DFT (PBEsol) predicts that Bi2LaAlO6 (space group R3) has a mixing energy relative to BiAlO3 and BiLaO3 in the R3c structure of 106.6 meV per atom.